Within r²SCAN, Hf3Pd2N in Cmmm is found to have a volume of the unit cell (12 atoms) of 192.7 Å³.

CsLiSO in P3m1 was studied in GGA-PBE, where its volume of the unit cell (8 atoms) equals 209.4 Å³.

Within GGA-PBEsol, wulfenite (PbMoO4) in I41/a is found to have a volume of the unit cell (Z = 4) of 353.8 Å³ and a volume per atom of 14.74 Å³.

Within PET-OMat-S (machine-learned potential), BaGeF6 in R-3m is found to have a volume of the unit cell (hexagonal axes, Z = 3) of 350.9 Å³.

Within LAK, Ru2CuAl in Pmmm is found to have a volume of the unit cell (Z = 1) of 53.92 Å³.

Within LDA, ZrTiO4 in I-4m2 is found to have a volume of the unit cell of 149.7 Å³, a number of atoms in the cell of 12 and a volume per atom of 12.48 Å³.

Within LDA, C28H20F4N6 in P21/m is found to have a volume of the unit cell (116 atoms) of 1091 Å³ and a volume per atom of 9.405 Å³.

Within MACE-MPA-0 (machine-learned potential), Al3InSe4 in Pm-3m is found to have a volume of the unit cell of 176.1 Å³ and a number of formula units Z of 1.

ZrTiGe in I4/mmm was studied in PET-OMat-S (machine-learned potential), where its volume of the unit cell (12 atoms) equals 217.9 Å³ and its volume per atom equals 18.16 Å³.

Within GGA-PBEsol, TiO in P-6m2 is found to have a volume of the unit cell (Z = 1) of 18.82 Å³.

Y5Ru2In2 in Cmce was studied in r²SCAN, where its volume of the unit cell (36 atoms) equals 925.2 Å³.

Within r²SCAN, LaPd2Ga in Pnma is found to have a volume of the unit cell (16 atoms) of 317.6 Å³.

Li2BaCaI6 in Amm2 was studied in r²SCAN, where its volume of the unit cell (20 atoms) equals 697.0 Å³.

Within r²SCAN, CuZr2O5 in C2 is found to have a volume of the unit cell (Z = 20) of 1835 Å³.

Within rigid-ion Morse (force field), BaSrZrTiO6 in F-43m is found to have a volume of the unit cell (40 atoms) of 537.4 Å³ and a volume per atom of 13.44 Å³.

Ruddlesden–Popper NaPrTiO4 was studied in r²SCAN, where its volume of the unit cell equals 182.6 Å³, its number of atoms in the cell equals 14 and its volume per atom equals 13.04 Å³.

Within GGA-PBE, LaFeSn2 in Cmcm is found to have a volume of the unit cell of 778.2 Å³, a number of atoms in the cell of 32 and a volume per atom of 24.32 Å³.

Within vdW-DF2, TiTaC in P21/m is found to have a volume of the unit cell (Z = 2) of 85.30 Å³.

Within GGA-PBEsol, KCaPd2H6 in Fm-3m is found to have a volume of the unit cell (Z = 4) of 407.2 Å³.

TaN in P63/mmc was studied in r²SCAN, where its volume of the unit cell equals 42.36 Å³ and its number of atoms in the cell equals 4.

KHfTe2 in R3m was studied in BEEF-vdW, where its volume of the unit cell (hexagonal axes, Z = 3) equals 384.7 Å³.

Within PET-OMat-S (machine-learned potential), Zr4BN3 in Pm-3m is found to have a volume of the unit cell of 101.3 Å³, a number of formula units Z of 1 and a volume per atom of 12.66 Å³.

Within r²SCAN, Rb3Ca2F7 in I4/mmm is found to have a volume of the unit cell of 450.2 Å³ and a number of atoms in the cell of 24.

AgCd in P-6m2 was studied in GGA-PBE, where its volume of the unit cell equals 39.17 Å³ and its number of formula units Z equals 1.